Simulation summary

PET-OMAD-S (machine-learned potential) predicts that Y₂CdAg (Fm-3m) has a formation energy from the elements of -0.35 eV atom⁻¹.
SevenNet-0+D3(BJ) (machine-learned potential) gives Be₃MgS₃Se (P3m1) a volume of 16.5 Å³/atom.
r2SCAN + SOC predicts that conduction electrons in Bi₂In₄S₉ (P2₁/m) has a maximum power factor per unit relaxation time (PF/τ) at 300 K of 7.6 ×10¹⁰ W/(m K² s), a maximum power factor per unit relaxation time (PF/τ) at 600 K of 12 ×10¹⁰ W/(m K² s) and a maximum power factor per unit relaxation time (PF/τ) at 900 K of 14 ×10¹⁰ W/(m K² s).
r2SCAN gives a single gold impurity atom in NiPd₃Si₄ (P2₁/m) (remark: it replaces Ni) an E_sol at the solubility limit of 0.50 eV and a ΔV of 8.7 Å³ per solute atom.
r2SCAN+U+rVV10 gives PbMnCl₆ (C2/c) a formation energy from the elements of -1.13 eV atom⁻¹.
r2SCAN predicts that Ca₃Pd₄Sn₂P₂ (P-3m1) has a formation energy from the elements of -0.85 eV atom⁻¹.
r2SCAN gives MgTi (Cmme) an interband imaginary permittivity ε″ at 3 eV of 14 and an interband imaginary permittivity ε″ at 5 eV of 6.1.
r2SCAN+rVV10 with HSE06 band edges gives a monoclinic AlGa₃N₄ (010) [wurtzite (11-20)]/cubic SrTe (100) junction a barrier height for holes going from AlGa₃N₄ to SrTe of -1.49 eV and a barrier height for electrons going from SrTe to AlGa₃N₄ of 0.0418 eV.
PBEsol gives ZrTiO4 (P21) a volume of 10.2 Å³/atom.
r2SCAN predicts that FeCo₂ (Cmcm) has a ratio of absorption cross-section to particle volume for a small sphere suspended in water at wavelengths of 400 to 700 nm of 15 μm²/μm³ and a ratio of absorption cross-section to particle volume for a small sphere suspended in water at wavelengths of 700 to 1350 nm of 5.6 μm²/μm³.
r2SCAN predicts that W₂MoSe₂S₄ (P3m1) (remark: signs depend on the cell's orientation) has a frequency-doubling coefficient d33 of -4.47 pm/V, a frequency-doubling coefficient d22 of 2.72 pm/V and a frequency-doubling coefficient d31 of 2.15 pm/V.
PBEsol gives Cu₂Ga₂Se₃S (C2) (under 4 GPa pressure) a minimum optical phonon frequency ω_min at the Γ point (imaginary modes negative) of 58.50 cm^-1.
the study of a defect (r2SCAN, against HSE06's band edges) predicts that the point defect Pd_Cu in Ag₂CuPO₄ (P1) has a formation energy of the defect with the Fermi level at mid-gap, under growth conditions that favour it of 0.95 eV.
PBEsol gives Cd5ZnSe4Te2 (P3m1) a minimum optical phonon frequency ω_min at the Γ point (imaginary modes negative) of 19.72 cm^-1, a mean phonon thermal conductivity κph at a temperature of 300 K of 2.340 W m⁻¹ K⁻¹, a lattice contribution to the thermal conductivity normal to the c axis at 300 K of 2.477 W m⁻¹ K⁻¹ and an average lattice thermal conductivity of the isotopically pure crystal at 300 K of 2.365 W m⁻¹ K⁻¹.
r2SCAN+rVV10 gives La₃SnSb₂ (Immm) a ratio of absorption cross-section to particle volume for a small sphere suspended in water at wavelengths of 400 to 700 nm of 15 μm²/μm³ and a ratio of absorption cross-section to particle volume for a small sphere suspended in water at wavelengths of 700 to 1350 nm of 10 μm²/μm³.
HSE06@PBE gives cubic Na3SbSe4 (I-43m) (at 3 GPa) a calculated band gap of 1.62 eV.
r2SCAN predicts that GeSi₂ (C2/m) has a unit-cell parameter a of 12.91 Å, a b lattice parameter of 3.897 Å, a c lattice constant of 5.509 Å, a calculated density of 3.411 g cm⁻³, an average distance from each atom to its closest neighbor of 2.366 Å and a lattice parameter β (conventional cell) of 115.2 °.
PET-MAD-S 1.6 (machine-learned potential) predicts that Ru₂Rh₄In₅Ga (I4mm) (+1% [110] uniaxial strain) has a volume of 16.0 Å³/atom.
r2SCAN gives Sc₄AlGe₇ (I-4m2) a reflectance at 450 nm of 52 %, a reflectance at 550 nm of 55 %, a reflectance at 633 nm of 57 % and a reflectance at 650 nm of 58 %.
r2SCAN+rVV10 predicts that Pm-3m RuAl(100) on Pnnm OsP2(010), fit 3 has a shortest nearest-neighbour distance across the interface of 2.26 Å and a potential step due to the interface dipole of -0.952 eV.
r2SCAN+rVV10 gives KErCl₄ (C2/c) a nearest-neighbour Er–Cl distance of 2.53 Å and a nearest-neighbour K–Cl distance of 3.12 Å.
r2SCAN0 gives LuRhF₆ (R-3) a calculated band gap of 5.85 eV.
r2SCAN gives Ti₃Ge (Pm-3n) (remark: metallic, and in good metals electrons carry most of the heat) a bulk/shear modulus ratio of 1.88, a P-wave velocity VP of 6.26 km/s, a S-wave velocity VS of 3.49 km/s, a mean sound speed of 3.88 km/s, a Debye temperature θD of 459 K and a minimum lattice thermal conductivity κ_min of 1.2 W m⁻¹ K⁻¹.
r2SCAN predicts that Mg4Pd7Si6 (Im-3m) has an ε1 at 633 nm of -11 and an ε2 at 633 nm of 32.
WC gives HfPtGe (P-62m) (remark: doubtful: it includes the strain energy of another functional's geometry) a formation energy from the elements of -0.90 eV atom⁻¹.
r2SCAN+rVV10 predicts that SrGe2As2 (R-3m) has an EF-referenced center of mass of the occupied As 4p partial DOS of -3.40 eV.
HSE06 with spin-orbit coupling where it matters, averaged at 300 K, over all directions predicts that BeCdSi2P4 (I-4) has a HSE06 mean hole effective mass mh* of 0.53 m0.
vdW-DF-C09 gives the point defect Pt_Pd in Y₃PdAg₂ (P4/mmm) (substitution level 1/4) (remark: doubtful: it includes the strain energy of another functional's geometry) a ΔE_sub of -0.77 eV.
HSE06 + SOC gives holes in AlSiP (R3m) a maximum power factor per unit relaxation time (PF/τ) at 300 K of 8.1 ×10¹⁰ W/(m K² s), a maximum power factor per unit relaxation time (PF/τ) at 600 K of 20 ×10¹⁰ W/(m K² s) and a maximum power factor per unit relaxation time (PF/τ) at 900 K of 34 ×10¹⁰ W/(m K² s).
r2SCAN0 predicts that cubic Cs₂KMnF₆ has a calculated band gap of 4.90 eV.
r2SCAN gives silver tetrathiophosphate (P-43n) a pressure coefficient of the highest-frequency mode of 5.5 cm-1/GPa, a Grüneisen parameter γi of the highest-wavenumber mode of 0.62, a minimum mode Grüneisen parameter for frequencies at or above 50 cm-1 of 0.55 and a bulk modulus of 59 GPa.
r2SCAN predicts that Sc4Rh2Ag (R-3m) has a reflectance at 450 nm of 37 %, a reflectance at 550 nm of 41 %, a reflectance at 633 nm of 53 % and a reflectance at 650 nm of 55 %.